At the PBEsol+DMFT level, the (001) surface of Ni4Al in Imma (5.9 Å film) shows an electronic heat capacity coefficient γ of 54.55 mJ/(mol K²).
According to PBEsol+DMFT, Cu₂VTe₃ (copper vanadium telluride) in P2₁/m has an electronic heat capacity coefficient γ of 55.548 mJ/(mol K²).
According to PBEsol+DMFT, Zr₄NiGaN₂ (zirconium nickel gallium nitride) in P6̄m2 (at the lattice parameters of Ti₄NiGaN₂) has an electronic heat capacity coefficient γ of 14.072 mJ/(mol K²).
At the PBEsol+DMFT level, the Ti-Ta compound TiTa₇ in P4/mmm (at the lattice parameters of TiW₇) shows an electronic heat capacity coefficient γ of 27.792 mJ/(mol K²).
In experiments on Fe2B (I4/mcm), the Sommerfeld coefficient is 10.641 mJ/(mol K²). At the PBEsol+DMFT level, Fe₂B (iron boride) in C2/m shows an electronic heat capacity coefficient γ of 55.41 mJ/(mol K²).
At the PBEsol+DMFT level, TaV₂WTe₈ (tantalum vanadium tungsten telluride) in Imm2 shows an electronic heat capacity coefficient γ of 45.83 mJ/(mol K²).
According to PBEsol+DMFT, MoSe₃ (molybdenum selenide) in P6₃22 has an electronic heat capacity coefficient γ of 5.336 mJ/(mol K²).
According to PBEsol+DMFT, Ru4SiGe in Pmn21 has an electronic heat capacity coefficient γ of 15.894 mJ/(mol K²).
According to PBEsol+DMFT, PtNi5 in P-6m2 (+0.75% biaxial strain in the (0001) plane) has an electronic heat capacity coefficient γ of 150.84 mJ/(mol K²).
At the PBEsol+DMFT level, Ni2Al in I4/mcm shows an electronic heat capacity coefficient γ of 6.021 mJ/(mol K²).
At the PBEsol+DMFT level, the Li-Pt-Pd compound LiPtPd₂ in Cmmm shows an electronic heat capacity coefficient γ of 7.212 mJ/(mol K²).
At the PBEsol+DMFT level, the Co-Pt-Ni compound Co₃PtNi₂ in P2/m shows an electronic heat capacity coefficient γ of 135.00 mJ/(mol K²).
According to PBEsol+DMFT, the Ti-Mn-Co compound TiMnCo₆ in P4/mmm has an electronic heat capacity coefficient γ of 41.416 mJ/(mol K²).
According to PBEsol+DMFT, the Mo-Cu-Co compound Mo₂CuCo₅ in Amm2 has an electronic heat capacity coefficient γ of 13.800 mJ/(mol K²).
At the PBEsol+DMFT level, CaNi₂Ge₂ (calcium nickel germanide) in I4/mmm shows an electronic heat capacity coefficient γ of 8.245 mJ/(mol K²).
At the PBEsol+DMFT level, Co₅Pt₃Ge₄ (cobalt platinum germanide) in Pm shows an electronic heat capacity coefficient γ of 82.31 mJ/(mol K²).
At the PBEsol+DMFT level, the Ti-Hf compound Ti₃Hf in P6₃/mmc shows an electronic heat capacity coefficient γ of 11.964 mJ/(mol K²).
At the PBEsol+DMFT level, the Ta-V compound Ta₂V₃ in Fmmm (pressure: 4 GPa) shows an electronic heat capacity coefficient γ of 19.415 mJ/(mol K²).
At the PBEsol+DMFT level, the Ti-Cu-Zn compound TiCu₂Zn in P4/mmm (at the lattice parameters of MnCu₂Zn) shows an electronic heat capacity coefficient γ of 8.080 mJ/(mol K²).
According to PBEsol+DMFT, LaTi₂B₂ (lanthanum titanium boride) in I4/mmm has an electronic heat capacity coefficient γ of 11.395 mJ/(mol K²).
At the PBEsol+DMFT level, LaZrCo₂Ge₂ (lanthanum zirconium cobalt germanide) in P3̄m1 shows an electronic heat capacity coefficient γ of 12.288 mJ/(mol K²).
According to PBEsol+DMFT, the Ru-Sn compound RuSn₂ in I4/mcm has an electronic heat capacity coefficient γ of 4.857 mJ/(mol K²).
At the PBEsol+DMFT level, a (110)-oriented surface of Ir-Co compound IrCo₄ in I4/m (7.9 Å thick layer) shows an electronic heat capacity coefficient γ of 98.90 mJ/(mol K²).
According to PBEsol+DMFT, D022 MoNi₃ has an electronic heat capacity coefficient γ of 10.448 mJ/(mol K²).